Calculated properties

Q: What does r²SCAN+U give for GaO6TaV (P4_2nm)?
A: The mean spins with what they induce (V) is 1 μB.

Task: estimate the r²SCAN+U result for CrO4Ta (C2/m).
Answer: mean spins with what they induce (Cr) 3 μB